First-principles data

KPbNbTcO₆ in F-43m, cubic was studied in HSE06+D3, where its cell volume V equals 492.8 Å³ and its number of atoms in the cell equals 40. Within EAM (force field), FeSi-type PtAl is found to have a unit cell volume of 122.5 Å³ and a number of formula units Z of 4.